monoclinic Bi$_{2}$La$_{2}$O$_{7}$ (P2$_{1}$)
functional: r²SCAN
shear modulus: 37.0 GPa
Young modulus: 99.3 GPa
Poisson's ratio: 0.34
density: 7.77 g/cm3
bulk modulus −V(∂P/∂V): 105 GPa
A^U: 0.40

rhombohedral Ta$_{2}$Hf$_{3}$Mg$_{2}$N$_{8}$H$_{2}$ (R$\bar{3}$m)
functional: r²SCAN
shear modulus: 94 GPa
Young modulus: 224 GPa

BiHg3SeS3Br (P63mc)
functional: r2SCAN+rVV10
shear modulus: 15 GPa
Young modulus: 40 GPa

trigonal Mg$_{2}$CaBaGe$_{2}$ (P$\bar{3}$m1)
functional: r²SCAN
shear modulus: 31.3 GPa
Young modulus: 75.4 GPa
Poisson's ratio: 0.20
density: 3.88 g/cm3
bulk modulus −V(∂P/∂V): 41.1 GPa
A^U: 0.34

Ni3Zn (I4/mmm)
functional: r²SCAN
shear modulus: 80 GPa
Young modulus: 211 GPa

CoSbS (P213)
functional: r2SCAN+rVV10
shear modulus: 96 GPa
Young modulus: 229 GPa

monoclinic Al$_{4}$Fe$_{5}$Si (C2/m)
functional: r²SCAN
shear modulus: 82 GPa
Young modulus: 193 GPa

triclinic Ga$_{2}$ZnTe$_{3}$Se (P1)
functional: r2SCAN+rVV10
shear modulus: 23.9 GPa
Young modulus: 59.6 GPa
Poisson's ratio: 0.25
density: 5.55 g/cm3
bulk modulus −V(∂P/∂V): 39.0 GPa
A^U: 0.87

C8H18N3S3V (P21)
functional: r2SCAN+rVV10
shear modulus: 7.1 GPa
Young modulus: 18.0 GPa
Poisson's ratio: 0.27
density: 1.62 g/cm3
bulk modulus −V(∂P/∂V): 12.7 GPa
A^U: 2.3

BeMoO4 (I-4)
functional: r2SCAN+U
shear modulus: 13 GPa
Young modulus: 24 GPa

ScTi3N2 (P63/mmc)
functional: r²SCAN
shear modulus: 95 GPa
Young modulus: 240 GPa

monoclinic In$_{4}$Ni$_{2}$La$_{3}$ (C2/m)
functional: r²SCAN
shear modulus: 27.7 GPa
Young modulus: 72.8 GPa
Poisson's ratio: 0.31
density: 7.28 g/cm3
bulk modulus −V(∂P/∂V): 63.5 GPa
A^U: 0.50

skutterudite iridium triarsenide
functional: r²SCAN
shear modulus: 97.3 GPa
Young modulus: 238 GPa
Poisson's ratio: 0.22
density: 8.97 g/cm3
bulk modulus −V(∂P/∂V): 143 GPa
A^U: 0.03
expt.: density = 9.12 g/cm³ (skutterudite), bulk modulus = 150 GPa (skutterudite)

ZnSbO3 (R3)
functional: r²SCAN
shear modulus: 33 GPa
Young modulus: 90 GPa

ZrFeSb (F-43m)
functional: r²SCAN
shear modulus: 71 GPa
Young modulus: 176 GPa

rhombohedral Pa1 S3 Tl1 (R-3, No. 148)
functional: r2SCAN+rVV10
shear modulus: 9.0 GPa
Young modulus: 24.6 GPa
Poisson's ratio: 0.37
density: 5.97 g/cm3
bulk modulus −V(∂P/∂V): 23.1 GPa
A^U: 1.6

tetragonal Rh$_{2}$ScSi$_{3}$ (I4/mmm)
functional: r²SCAN
shear modulus: 64.5 GPa
Young modulus: 171 GPa
Poisson's ratio: 0.32
density: 5.83 g/cm3
bulk modulus −V(∂P/∂V): 160 GPa
A^U: 0.13

tetragonal strontium selenogallate (SrGa$_{2}$Se$_{4}$) (I422)
functional: r2SCAN+rVV10
shear modulus: 23 GPa
Young modulus: 57 GPa

orthorhombic Nb$_{2}$ZrSb (Cmcm)
functional: r²SCAN
shear modulus: 53.4 GPa
Young modulus: 143 GPa
Poisson's ratio: 0.34
density: 8.13 g/cm3
bulk modulus −V(∂P/∂V): 146 GPa
A^U: 1.2

Cd2In3GaGe2N8 (P1)
functional: r²SCAN
shear modulus: 70 GPa
Young modulus: 184 GPa

VPd2 (Immm)
functional: r²SCAN
shear modulus: 78 GPa
Young modulus: 203 GPa

Cs2SrPa2O7 (I4/mmm)
functional: r²SCAN
shear modulus: 34.1 GPa
Young modulus: 87.5 GPa
Poisson's ratio: 0.28
density: 6.66 g/cm3
bulk modulus −V(∂P/∂V): 62.9 GPa
A^U: 1.4

MgAu5Al (P4/mmm)
functional: r²SCAN
shear modulus: 27.1 GPa
Young modulus: 75.7 GPa
Poisson's ratio: 0.40
density: 13.8 g/cm3
bulk modulus −V(∂P/∂V): 122 GPa
A^U: 0.86

tetragonal Zn$_{3}$RhMg$_{4}$ (P4/mmm)
functional: r²SCAN
shear modulus: 33.3 GPa
Young modulus: 86.7 GPa
Poisson's ratio: 0.30
density: 5.02 g/cm3
bulk modulus −V(∂P/∂V): 72.9 GPa
A^U: 7.0